[r2SCAN] hexagonal Y5Ge3S (P6_3/mcm): magnetisation μ_0M = 0.042 T, spin polarization of the density of states at the Fermi level = 29 %
[r2SCAN] cubic Ba2CaRuO6 (Fm-3m): magnetisation μ_0M = 0.16 T, spin polarization of the density of states at the Fermi level = 100 %